DFT results

Crystal	Space group	Case	Method	Density of states mass of all valleys at 300 K [m_e]	Effective density of states at 300 K [×10¹⁹ per cm³]	Modelled Seebeck coefficient at 1e18 per cm3 at 300 K [μV/K]	Modelled highest power factor at 300 K [μW/(cm K²)]	Electronic permittivity	Static permittivity
lonsdaleite elemental silicon	-	holes	PBEsol on HSE06 bands+SOC	0.45	0.75	330	35	11.9	11.9
ordered Mg0.5Zn0.5Se	No. 115	electron carriers	PBEsol on HSE06 bands	0.17	0.18	-230	4.1	5.00	7.8